TASK run on Mo₂Y₂O₇ (space group Fd-3m), +2% equibiaxial strain in (001) finished: net magnetization = 0.4 μB per atom